r²SCAN with HSE06 band edges run on tristrontium tungstate (P21/c, #14), substitutional lanthanum impurity at the strontium site, 2a site at (0, 0, 0) (remark: further charges may be stable) finished: zero-phonon line energy E_ZPL for capture of a hole by the defect with charge 0 = 3.50 eV, peak emission energy Eem for hole capture at charge 0 (if radiative) = 2.71 eV, PL FWHM (300 K, hole capture, initial charge 0) = 0.64 eV
r2SCAN run on YScIn2 (P4/mmm, #123) finished: avg. Bader vol. (Y) = 17.9 Å^3, avg. Bader vol. (Sc) = 14.8 Å^3, avg. Bader vol. (In) = 32.4 Å^3
r2SCAN run on RhPdPt2 (P4/mmm) finished: interband contribution to ε2 at 0.5 eV = 120, interband contribution to ε2 at 0.75 eV = 67, interband contribution to ε2 at 1 eV = 50, interband contribution to ε2 at 1.25 eV = 41, interband contribution to ε2 at 1.5 eV = 33, interband contribution to ε2 at 2 eV = 24
r2SCAN run on TaSn (P213) finished: volume per atom = 20 Å^3/atom
r²SCAN+rVV10 shifted to the HSE06 gap run on Cs2Ce2TeS3 (P3m1, #156) finished: static index of refraction (electronic only) = 2.11, ε∞ = 4.44, index of refraction n for 589 nm light = 2.19, long-wavelength birefringence = 0.070, birefringence at 589 nm = 0.094, E_onset (direct absorption, α = 1/μm) = 2.67 eV
Meep, on r²SCAN with the gap of HSE06 run on magnesium tellurite (Pbca, #61) finished: WGP extinction ratio at 248 nm = 1.1 dB, optical transmission through the wire-grid polarizer (WGP) at 248 nm = 96 %
LDA run on Ta5Nb3Pt2 (Amm2, #38) finished: density of states N(E) averaged over approximately EF ± 0.4 eV = 1.026 states/eV per atom
HSE06 run on Ca2GeSiN4 (I-4, #82), calcium-on-germanium antisite defect finished: transition level ε(0/-) measured from the VBM = 1.32 eV, transition level ε(0/-) measured down from the CBM = 3.69 eV, transition level ε(-/2-) measured from the VBM = 1.83 eV, transition level ε(-/2-) measured down from the CBM = 3.17 eV